CsLiThS3 (Cmcm) | r2SCAN+rVV10 | Cs-site V_zz: 5.99 ×10²¹ V/m² | EFG asymmetry (Cs): 0.10 | Cs NQCC (absolute value): 0.496 MHz | highest-frequency Cs NQR line: 0.106 MHz | Li-site V_zz: 0.061 ×10²¹ V/m² | EFG asymmetry (Li): 0.94